Simulation summary

r2SCAN+rVV10 gives cerium copper bromide (Ce₂CuBr₈) (space group P1, no. 1) a site moments (Cu) of 0.47 μB.
r2SCAN with HSE06 band edges predicts that nickel at the vanadium position (Ni_{V}) in strontium vanadium nitride (Sr₂VN₃) (space group C2/c, no. 15) (remark: further charges may be stable) has a zero phonon line (hole capture at charge -2) of 1.57 eV, a relaxation energy (hole capture at charge -2) of 0.44 eV, a mean phonon energy (hole capture at charge -2) of 55 meV, a lower bound on the Huang Rhys factor (hole capture at charge -2) of 8.0, a classical barrier to nonradiative capture (hole capture at charge -2) of 0.71 eV and an emission peak if radiative (hole capture at charge -2) of 1.12 eV.
r²SCAN predicts that a zinc–nitrogen defect pair (Zn_{Cu}–N_{O}) in cuprite Cu₂O has a binding energy (positive if they attract) (N_O(-1) + Zn_Cu(+1) → N_O–Zn_Cu(0)) of 0.76 eV.
r²SCAN gives MoNi₉Zn₂ intermetallic (space group P4/mmm, no. 123) a mean Bader charge (Mo) of 0.80 e, a mean Bader charge (Ni) of -0.16 e and a mean Bader charge (Zn) of 0.31 e.
r²SCAN gives wolframite-type ScTaO4 (space group P2/c) (at 600 K) a lattice thermal conductivity of 4.7 W/(m K), an isotopically pure lattice thermal conductivity of 4.7 W/(m K), a lattice thermal conductivity in 100 nm grains of 3.7 W/(m K), a lattice thermal diffusivity of 1.4 mm²/s, an isochoric heat capacity of 3.27 MJ/(m³ K) and a heat capacity weighted anharmonic linewidth percent of frequency of 3.7.
HSE06 gives platinum vanadium germanide (PtV₂Ge₄) (space group R-3m, no. 166) (remark: doubtful) a volume of 17.5 Å³/atom.
r2SCAN with spin–orbit coupling predicts that magnesium zinc nitride (MgZn₂N₂) (space group P-3m1, no. 164) (remark: The undoped crystal's own electrons and holes change the coefficient by 10 μV/K or more up to 10¹⁸ per cm³ at 600 K and up to 10¹⁹ at 900 K, and the second set's often at heavier doping and lower temperature too. Those values, of which some even have their sign reversed, hang on the gap, and on giving electrons and holes the same relaxation time. r2SCAN usually makes a gap too narrow. HSE06 gives these bands a gap of 1.45 eV) has a undoped Seebeck coefficient (a, 600 K) of -392 μV/K, a undoped Seebeck coefficient (a, 900 K) of -246 μV/K, a undoped Seebeck coefficient (c, 600 K) of -540 μV/K and a undoped Seebeck coefficient (c, 900 K) of -365 μV/K.
r²SCAN predicts that LiMgPdSn-type MnFeCoGe has a permittivity at 633 nm (ε1) of 13 and a permittivity at 633 nm (ε2) of 16.
r²SCAN predicts that strontium zinc tungsten nitride (SrZn₂WN₄) (space group I-42m, no. 121) has an energy above hull of 65 meV/atom, a cohesive energy of 4.62 eV/atom, a density of 7.02 g/cm³ and a formation energy with spin-orbit coupling of -0.630 eV/atom.
r2SCAN with HSE06 band edges predicts that a native zinc interstitial (Znᵢ) in C2 Ca1 O6 Zn1 (space group R-3, no. 148) (at the allowed chemical potentials that minimize its formation energy) (remark: further charges may be stable) has a formation energy with Fermi level at valence band top (charge +2) of -2.39 eV and a formation energy with Fermi level at valence band top (charge 0) of 4.94 eV.
r²SCAN predicts that cesium strontium iodide (CsSrI₃) (space group Cmcm, no. 63) has a volume of 48.5 Å³/atom.
r²SCAN gives Zr₁₂ZnIn₃ intermetallic (space group P4/mmm, no. 123) a plasma frequency of 3.23 eV, a rms Fermi velocity of 3.17 ×10⁵ m/s, a resistivity times mean free path of 15.8 ×10⁻¹⁶ Ω m², a lowest plasma frequency of 3.22 eV, a highest plasma frequency of 3.26 eV and a resistivity times mean free path along best axis of 15.8 ×10⁻¹⁶ Ω m².
r²SCAN gives LaAu₂Al₃ intermetallic (space group C2/m, no. 12) a resistivity times mean free path along worst axis of 39.1 ×10⁻¹⁶ Ω m².
r2SCAN+U predicts that PbMn(SeO4)2 (space group R32) has a field gradient Vzz (Se) of -0.69 ×10²¹ V/m² and a field gradient's asymmetry (Se) of 0.00.
r2SCAN+rVV10 predicts that ordered Ta₀.₇₅Nb₀.₂₅ (space group P4/mmm, no. 123) has a bulk modulus of 200 GPa.
HSE06 gives rubidium iridium oxide (Rb₅IrO₆) (space group C2/m, no. 12) a sizes of the largest moments within atomic spheres (Ir) of 0.81 μB and a sizes of the largest moments within atomic spheres (O) of 0.26 μB.
r²SCAN gives lanthanum iridium arsenide (LaIrAs) (space group I4₁md, no. 109) ((100) plane strained biaxially by +2%) a lowest optical phonon at the zone centre (negative if imaginary) of 57.03 cm⁻¹.
r2SCAN with spin–orbit coupling gives holes in Ca3Ti2O7 (space group Cmc21) (remark: The holes are so heavy that they may hop rather than move in bands, which the calculation assumes) a Seebeck coefficient at 600 K (doping 1e+18 per cm³) of 850 μV/K, a Seebeck coefficient at 600 K (doping 1e+19 per cm³) of 652 μV/K, a Seebeck coefficient at 600 K (doping 1e+20 per cm³) of 453 μV/K and a Seebeck coefficient at 600 K (doping 1e+21 per cm³) of 254 μV/K.
HSE06 with spin–orbit coupling gives the In₀.₂₅Al₀.₆₈₇₅Ga₀.₀₆₂₅N/AlₓGa₁₋ₓN (x = 0.25) interface on a (10−10) GaN substrate a theoretical first layer's gap of 3.551 eV and a theoretical second layer's gap of 3.620 eV.
r²SCAN gives YPt₂In intermetallic (space group P2₁/m, no. 11) a plasma frequency of 4.48 eV, a rms Fermi velocity of 5.94 ×10⁵ m/s, a resistivity times mean free path of 15.6 ×10⁻¹⁶ Ω m², a lowest plasma frequency of 2.98 eV, a highest plasma frequency of 6.11 eV and a resistivity times mean free path along best axis of 9.32 ×10⁻¹⁶ Ω m².
PBE gives barium gadolinium niobium oxide (Ba₂GdNbO₆) (space group I4/m, no. 87) a theoretical least direct gap of 2.98 eV.
r²SCAN predicts that La2Pd3AuP4 (space group P-4m2) has a states at the Fermi level of 0.28 per eV per atom.
SCAN gives Ni₂In₃ intermetallic (space group P-3m1, no. 164) (uniaxial ε_[0001] = +2.4%, ε_⊥ = 0) a density of states within about 0.2 eV of the Fermi level of 0.304 states/eV per atom.
r2SCAN+rVV10 predicts that potassium lead iodide (K₂Pb₃I₈) (space group C2/m, no. 12) has a field gradient Vzz (K) of -0.84 ×10²¹ V/m², a field gradient's asymmetry (K) of 0.31, a quadrupole coupling size (K) of 1.23 MHz and a highest NQR line (K) of 0.623 MHz.
r2SCAN+U gives NaCrSi2O6 (space group C2/c) (remark: the magnetic order is undecided) a magnetisation of 0.33 T and a lead of parallel spins over the best other order of 0.0 meV per magnetic atom.
r²SCAN predicts that Ti6O (space group P-31c) has a colour CIELAB (L*) of 80, a colour CIELAB (a*) of -1, a colour CIELAB (b*) of 1 and a colour CIELAB (C*) of 1.
HSE06+BSE predicts that H2 O6 P2 Zr1 (space group P-3m1, no. 164) ((0001) plane strained biaxially by -0.8%) has a binding energy of the lowest direct exciton of 1.207 eV, an energy of the lowest bright exciton of 5.539 eV and a refractive index at 589 nm with excitons of 1.816.
r²SCAN predicts that Pt₃Ag intermetallic (space group R-3m, no. 166) has a mean Bader charge (Pt) of -0.07 e and a mean Bader charge (Ag) of 0.21 e.
r2SCAN+rVV10 predicts that V2CS2 (space group R-3m) has a mean Bader basin volume (V) of 7.9 Å³, a mean Bader basin volume (C) of 11.0 Å³ and a mean Bader basin volume (S) of 20.9 Å³.
r²SCAN predicts that CoNi2Cu (space group P4/mmm) has a mean Bader charge (Co) of 0.17 e, a mean Bader charge (Ni) of -0.09 e and a mean Bader charge (Cu) of 0.01 e.
r2SCAN shifted to the HSE06 gap predicts that rubidium potassium technetium oxide (RbK₂TcO₄) (space group I-42m, no. 121) has a refractive index at 589 nm (across c) of 1.97 and a refractive index at 589 nm (along c) of 1.82.
r2SCAN+U predicts that B1 O4 V2 (space group P2₁/c, no. 14) has a bulk modulus of 171 GPa.